Simulation summary

DFT-PBEsol predicts that β-MoB (Cmcm) (biaxial ε∥ = +1.2%, (100) plane) has a lowest optical phonon at the zone centre (negative if imaginary) of 202.9 cm⁻¹.
PET-MAD-S 1.6 (machine-learned potential) predicts that MgIrLi₂ (P4/mmm) has a lowest optical phonon at the zone centre (negative if imaginary) of 168.9 cm⁻¹.
DFT-HSE06 predicts that MgZrIrTl (F4̄3m) has a lowest optical phonon at the zone centre (negative if imaginary) of 119.2 cm⁻¹.
MACE-MPA-0 (machine-learned potential) gives Pd2AuAgSn (P3m1) a lowest optical phonon at the zone centre (negative if imaginary) of 58.04 cm⁻¹.
DFT-PBEsol gives BaPdO₃ (P6₃22) a lowest optical phonon at the zone centre (negative if imaginary) of -54.67 cm⁻¹, a mean electronic relative permittivity of 5.313 and a long-wavelength refractive index (mean over directions) of 2.305.
DFT-PBEsol predicts that CaLa2Cu (R-3m) has a lowest optical phonon at the zone centre (negative if imaginary) of 46.92 cm⁻¹.
DFT-PBEsol gives Hf₂RuZn (Fm3̄m) a lowest optical phonon at the zone centre (negative if imaginary) of 99.03 cm⁻¹.
MACE-MPA-0 (machine-learned potential) predicts that Y2BiO2 (I4/mmm) has a lowest optical phonon at the zone centre (negative if imaginary) of 56.10 cm⁻¹.
HSE12s gives Ti₂Ag (I4/mmm) (uniaxial strain ∥ [001]: -1.5%) a lowest optical phonon at the zone centre (negative if imaginary) of 132.8 cm⁻¹.
DFT-PBEsol gives Y₂TiRh₃ (P4/mmm) a lowest optical phonon at the zone centre (negative if imaginary) of 65.87 cm⁻¹, a resistivity from phonons at 300 K (in the basal plane) of 32.05 μΩ cm, a resistivity from phonons at 300 K (along c) of 28.74 μΩ cm, an electron-phonon coupling constant λ of 0.458 and an electrons' mean free path at 300 K of 5.239 nm.
DFT-PBEsol predicts that scheelite-type BiAsO₄ (biaxial ε∥ = -1%, (110) plane) has a lowest optical phonon at the zone centre (negative if imaginary) of 80.26 cm⁻¹, a mean electronic relative permittivity of 5.535 and a long-wavelength refractive index (mean over directions) of 2.353. Experimentally, unstrained BiAsO4 (tetrarooseveltite, scheelite type, I41/a) has a refractive index of 2.2 (at 589 nm, mean index).
DFT-PBEsol predicts that NaLi₂AgI₄ (I4̄2m) (uniaxial strain ∥ [110]: -3%) has a lowest optical phonon at the zone centre (negative if imaginary) of 30.07 cm⁻¹, a mean electronic relative permittivity of 3.526 and a long-wavelength refractive index (mean over directions) of 1.878.
DFT-PBEsol gives PbRuTeO₆ (P312) (biaxial ε∥ = +2%, (0001) plane) a lowest optical phonon at the zone centre (negative if imaginary) of 77.51 cm⁻¹.
MACE-MPA-0 (machine-learned potential) predicts that B4Al2N3P3 (C222) (remark: doubtful: it relaxed to a cell whose proportions differ from the given one's by over 8%) has a lowest optical phonon at the zone centre (negative if imaginary) of 130.0 cm⁻¹.
DFT-HSE06 gives CaLaNiCu (Amm2) a lowest optical phonon at the zone centre (negative if imaginary) of 79.95 cm⁻¹.
HISS predicts that KICl (Cm) has a lowest optical phonon at the zone centre (negative if imaginary) of 11.70 cm⁻¹.